Simulation summary

Crystal & Space group & Method & Result \\
\hline
Ga4SeSTe4 & No. 1 & DFT-r2SCAN & cell volume 298.6 Å³; number of formula units Z 1; volume per atom 29.86 Å³ \\
Ba3PtO4 & No. 127 & r2SCAN+rVV10 & unit cell volume 298.7 Å³; number of formula units Z 2 \\
Mn3FeTe6 & No. 146 & DFT-r2SCAN & unit cell volume (hexagonal axes) 781.2 Å³; number of atoms in the cell 30 \\
silver & - & PET-OMAD-S (machine-learned potential) & conventional cell volume (4 atoms) 66.40 Å³; volume per atom 16.60 Å³ \\
V2Ru & I4/mmm & DFT-r2SCAN & cell volume (6 atoms) 79.40 Å³ \\
ferropseudobrookite (iron dititanate) & - & DFT-HSE06 & unit-cell volume 366.7 Å³; number of atoms in the cell 32; volume per atom 11.46 Å³ \\
FeNiSb & No. 216 & DFT-r2SCAN & unit cell volume 197.6 Å³; number of formula units Z 4; volume per atom 16.47 Å³ \\
K2Li8TaNbO10 & No. 1 & DFT-PBEsol & cell volume 237.7 Å³; number of atoms in the cell 22 \\